Mn2Ga2AlIn (Cm) | PET-OMat-S (machine-learned potential) | heat of formation -0.08 eV per atom
tetragonal Rb4Sn3Cl10 (I4/mmm) | r2SCAN+rVV10 | convex hull distance ΔE_hull 69 meV/atom | E_coh 3.27 eV per atom | D_calc 3.03 g cm⁻³ | formation energy with SOC -1.690 eV per atom
triclinic Ag6ZnSn (P-1) | r²SCAN | CIELAB lightness L* 89 | colour parameter a* 2 | CIELAB b* 3 | chroma C* 3
orthorhombic Dy4GaS2 (Cmcm) | r2SCAN with the coupling to phonons | linear specific heat coefficient γ_el (r2SCAN, incl. any SOC correction) 13.81 mJ/(mol K²)
TiRh2Cd (P4/mmm) | r²SCAN | Ti-site V_zz 2.76 ×10²¹ V/m² | Ti-site field-gradient asymmetry parameter 0.00 | absolute value of eQV_zz/h at the titanium nucleus 16.5 MHz | Ti NQR frequency ν_NQR (highest line) 3.53 MHz | Rh-site V_zz -4.64 ×10²¹ V/m² | Rh-site field-gradient asymmetry parameter 0.00
cubic Sc2PtPd (Fm-3m) | HSE06 (remark: without LO-TO splitting) | maximum zone-center phonon frequency (no LO-TO splitting) 256 cm⁻¹
C6H4F2 (P21/c) | r2SCAN+rVV10 | m_e* at 6° from a 1.8 m₀ | b-axis electron effective mass 2.6 m₀ | electron mass 6° off the ab-plane normal 13 m₀
monoclinic MgAu2F8 (P21/c), substitutional lithium impurity at the magnesium site (Li_Mg) | r2SCAN with HSE06 band edges (remark: further charges may be stable) | ZPL position for electron capture by a center of charge 0 2.49 eV | Franck–Condon relaxation energy on electron trapping by the 0 charge state 0.74 eV | average phonon energy for electron capture in charge state 0 59 meV | Huang–Rhys factor S (lower bound, electron capture, q = 0) 12.4 | classical electron capture barrier for charge state 0 1.05 eV | peak photon energy emitted if electron capture by the 0 charge state is radiative 1.76 eV
I-42d AgAlSe2(110)/Fd-3m Si(111) | r2SCAN+rVV10 with HSE06 band edges | ΔE_v (film relative to the substrate) -1.23 eV
P42/nmc ZrO2(100)/P63mc MgTe(11-20), lattice match 2 | r2SCAN+rVV10 with HSE06 band edges | ΔE_v (film relative to the substrate) -2.99 eV | ΔE_c (film relative to the substrate) -0.407 eV
cubic Pd3Zn (Pm-3m) | r²SCAN | interband contribution to ε_2 at 0.5 eV 80 | interband contribution to ε_2 at 0.75 eV 59 | interband contribution to ε_2 at 1 eV 23 | interband contribution to ε_2 at 1.25 eV 17 | interband contribution to ε_2 at 1.5 eV 17 | interband contribution to ε_2 at 2 eV 18
YCo0.25Si0.75 (Cmcm), substitutionally disordered alloy | r²SCAN | heat of formation -0.68 eV per atom
pyrochlore Eu2Sn2O7 | HSEsol | largest atomic spin magnetic moment 5.970 μB
CaIrZn3 (P4/nmm) | r²SCAN | heat of formation -0.36 eV per atom
monoclinic ordered Sn0.25Ge0.75S (Pm) | r2SCAN+rVV10 and r2SCAN | largest thickness-shear coupling k² 1.8 % | maximum e_31,f 0.28 C/m² | energy-harvesting figure of merit FOM_max 0.39 GPa
Nb3SeCl7 (P3m1) | r2SCAN+rVV10 | nearest-neighbour bond length d(Nb–Cl) 2.42 Å | nearest-neighbour bond length d(Nb–Se) 2.51 Å